Simulation summary

We ran r2SCAN meta-GGA on cupric metaphosphate (CuP2O6) (C2/c, No. 15) and found that its paramagnetic Curie–Weiss temperature is -16 K.
We ran r2SCAN+rVV10 on K2GdP2S7 (C2) and found that its paramagnetic Curie–Weiss temperature is -0.16 K.